At the r2SCAN+rVV10 level, MgCaSe2 (R-3m) shows a binding energy of a hydrogen-like donor of 48.61 meV, an orbital radius of a hydrogen-like donor of 11.1 Å and a static permittivity that screens a point charge of 13.1.

At the LDA level, ZrMgN2 (I4_1/amd) shows a binding energy of a hydrogen-like donor of 2.1 meV, an orbital radius of a hydrogen-like donor of 69.4 Å and a static permittivity that screens a point charge of 47.6.